DFT results

Task: estimate the r2SCAN shifted to the HSE06 gap + SOC result for RbK₂BiSe₃ in P2₁3.
Answer: α at 589 nm (direct transitions only) 0.00 per μm and η_max of an ideal 0.5 μm thick solar cell (direct transitions only) 9.9 %

Q: What does r2SCAN+rVV10 shifted to the HSE06 gap give for SiAs₄Se₈ in F4̄3m?
A: The α at 589 nm (direct transitions only) is 20 per μm and the η_max of an ideal 0.5 μm thick solar cell (direct transitions only) is 13.7 %.

Task: estimate the r2SCAN shifted to the HSE06 gap + SOC result for Rb₃BiSe₃ in P2₁3.
Answer: α at 589 nm (direct transitions only) 0.00 per μm and η_max of an ideal 0.5 μm thick solar cell (direct transitions only) 11.0 %